[r2SCAN+rVV10] Rb2PbCe2S6 (rubidium lead cerium sulfide) (C2/m): a-axis electron effective mass = 37 mₑ, m_e* along b = 40 mₑ